First-principles data

formula & space group & method & result \\
\hline
C14H20N2NiO8S2 & #2 & r2SCAN+rVV10 & a-axis hole effective mass 4.5 m0 \\
K3AgMnCl6 & #167 & r2SCAN+U+rVV10 & magnetic moment per atom 0.00 μB per atom \\
cubic MgAl2O4(110)/rhombohedral RbLaO2(10-14) heterojunction & - & r2SCAN+rVV10 with HSE06 band edges & band offset VBM(MgAl2O4) − VBM(RbLaO2) -1.40 eV; band offset CBM(MgAl2O4) − CBM(RbLaO2) 1.12 eV \\
La2SnO5 & #55 & r2SCAN shifted to the HSE06 gap & n(0) 2.10; electronic part of the relative permittivity (εel) 4.41; real refractive index (589 nm) 2.15; birefringence Δn at long wavelengths 0.103; birefringence at 589 nm 0.103; Abbe number Vd 34 \\